Calculated properties

Formula, Symmetry, Functional, Remark, Result
copper manganese selenide (CuMnSe2), #166, GGA-PBE, -, "volume of the unit cell (hexagonal axes, 12 atoms) 217.2 Å³"
sodium carbide (NaC9), #65, r2SCAN+rVV10, -, volume of the unit cell (40 atoms) 424.4 Å³
AgRuS3, R-3c, r2SCAN+rVV10, -, "volume of the unit cell (hexagonal axes, 60 atoms) 1037 Å³"
hafnium zirconium titanium telluride (HfZr2TiTe8), #10, HSE06+D3(BJ), -, volume of the unit cell 323.5 Å³; number of formula units Z 1
L11 AgPt, -, MACE-MPA-0 (machine-learned potential), -, volume of the unit cell (hexagonal axes) 98.42 Å³; number of atoms in the cell 6
Zn5Cd2S4Se3, #160, HSE, -, "volume of the unit cell (hexagonal axes, Z = 3) 958.5 Å³"
AlInNSb, #17, HSE, doubtful: it relaxed to a cell whose proportions differ from the given one's by over 8%, volume of the unit cell 165.2 Å³; number of formula units Z 2; volume per atom 20.65 Å³
intermetallic W5Ni4, #139, GGA-PBEsol, -, volume of the unit cell 240.1 Å³; number of formula units Z 2
krypton (Kr), #225, rev-vdW-DF2, -, volume of the unit cell (4 atoms) 182.2 Å³
CaLa3Al6Th4Si6O10, R3m, r²SCAN, -, volume of the unit cell (hexagonal axes) 1627 Å³; number of formula units Z 3
Mg3HgS4, P-43m, r²SCAN, -, volume of the unit cell (8 atoms) 187.5 Å³
ZnLi2GeSe4, #121, SevenNet-l3i5 (machine-learned potential), -, volume of the unit cell (16 atoms) 381.8 Å³; volume per atom 23.86 Å³
C15 Fe2Zr, -, MACE-MPA-0 (machine-learned potential), -, volume of the unit cell (24 atoms) 353.0 Å³
strontium calcium germanide (Sr2Ca3Ge3), #69, r²SCAN, -, volume of the unit cell 1897 Å³; number of atoms in the cell 64; volume per atom 29.64 Å³
Ge2BiSb3Te8, #6, rev-vdW-DF2, -, volume of the unit cell (Z = 1) 441.8 Å³
vanadium cobalt silicide (VCoSi), #216, GGA-PBE, -, volume of the unit cell 159.0 Å³; number of formula units Z 4
titanium molybdenum nitride (Ti7MoN8), #215, r²SCAN, -, volume of the unit cell (Z = 4) 611.8 Å³
thallium zinc gallium bromide (TlZnGaBr4), #11, r2SCAN+rVV10, -, volume of the unit cell (14 atoms) 429.5 Å³; volume per atom 30.68 Å³
cubic potassium niobium oxide, -, GGA-PBEsol, -, volume of the unit cell (5 atoms) 63.02 Å³
strontium copper manganese oxide (SrCu3Mn4O12), #204, PBE+U, -, volume of the unit cell (Z = 2) 413.2 Å³; volume per atom 10.33 Å³
Ga2Cd3O5Cl2, #139, PBE+D3(BJ), -, volume of the unit cell 335.5 Å³; number of formula units Z 2
orthorhombic perovskite NbSrO3, -, r²SCAN, -, volume of the unit cell (Z = 4) 261.6 Å³
Ti4MgCd, Cmmm, GGA-PBEsol, -, volume of the unit cell 213.6 Å³; number of atoms in the cell 12; volume per atom 17.80 Å³
Ni4Al3Sn, Im-3m, r²SCAN, -, volume of the unit cell (16 atoms) 202.9 Å³